GeN$_{4}$Sn$_{2}$ (#227)
functional: r2SCAN+rVV10
unit cell volume: 668.6 Å³
number of formula units Z: 8
volume per atom: 11.94 Å³

BeHgPbSe$_{4}$ (#82)
functional: r²SCAN
unit cell volume (14 atoms): 379.4 Å³
volume per atom: 27.10 Å³

BaIrGa3 (Imma)
functional: r²SCAN
unit cell volume: 444.0 Å³
number of formula units Z: 4

Ru2NiCu (P4/mmm)
functional: r²SCAN
cell volume: 49.49 Å³
number of formula units Z: 1

GeNi$_{2}$SiV$_{2}$ (#99)
functional: r²SCAN
volume of the unit cell: 74.97 Å³
number of formula units Z: 1

BaCaSb (#139)
functional: HSE06
unit cell volume (Z = 4): 457.3 Å³
volume per atom: 38.11 Å³

CrHfLa$_{4}$O$_{12}$Ru$_{2}$ (#14)
functional: r²SCAN
unit cell volume: 510.0 Å³
number of formula units Z: 2
volume per atom: 12.75 Å³

Y5Ir3 (P63/mcm)
functional: r²SCAN
volume of the conventional unit cell: 373.9 Å³
number of atoms in the cell: 16

Au$_{2}$F$_{5}$Li$_{3}$ (#71)
functional: PBEsol
volume of the conventional unit cell (Z = 2): 206.2 Å³
volume per atom: 10.31 Å³

AsCsGe (#156)
functional: PET-OMat-S (machine-learned potential)
conventional cell volume (3 atoms): 97.44 Å³

BiSbU (#129)
functional: r2SCAN+rVV10
conventional cell volume: 175.2 Å³
number of formula units Z: 2
volume per atom: 29.20 Å³

PdCuAu6 (I4/mmm)
functional: EAM (force field)
unit cell volume: 257.2 Å³
number of formula units Z: 2

Sc$_{2}$S$_{3}$ (scandium sesquisulfide) (#164)
functional: LDA
volume of the unit cell (5 atoms): 100.1 Å³
volume per atom: 20.02 Å³

AuGaTe$_{2}$ (#122)
functional: SOGGA11
cell volume V: 503.4 Å³
number of atoms in the cell: 16
volume per atom: 31.46 Å³

NiAlAsSe (R3m)
functional: PBEsol
volume of the conventional unit cell (hexagonal axes): 241.4 Å³
number of atoms in the cell: 12

Zr2TiS2Se4 (P3m1)
functional: r2SCAN+D3(BJ)
volume of the conventional unit cell (9 atoms): 210.4 Å³

AgBr$_{2}$Cs (#129)
functional: optB88-vdW
volume of the conventional unit cell (8 atoms): 282.9 Å³

SrMgZn (P-62m)
functional: r²SCAN
volume of the conventional unit cell (9 atoms): 250.0 Å³
volume per atom: 27.78 Å³

VO$_{2}$(OH) (metavanadic acid) (#2)
functional: r2SCAN+U+rVV10
unit-cell volume (20 atoms): 236.8 Å³

BePbS$_{2}$ (#166)
functional: SevenNet-l3i5 (machine-learned potential)
unit cell volume (hexagonal axes, 12 atoms): 222.9 Å³
volume per atom: 18.57 Å³

Ag$_{3}$Cu$_{3}$Sn$_{2}$ (#25)
functional: PET-OMat-S (machine-learned potential)
unit cell volume: 136.6 Å³
number of atoms in the cell: 8

GdCuCd7Zn7Te8Se8 (Cm)
functional: r2SCAN+rVV10
cell volume V (64 atoms): 1784 Å³

AlBaGaPo$_{4}$ (#23)
functional: PBEsol
cell volume V: 506.1 Å³
number of formula units Z: 2

F$_{6}$HgRbSc (#149)
functional: LDA
conventional cell volume (Z = 1): 160.8 Å³